Computed values

[DFT (r2SCAN)] Y2Co2Ga in Immm: unit cell volume (10 atoms) = 188.5 Å³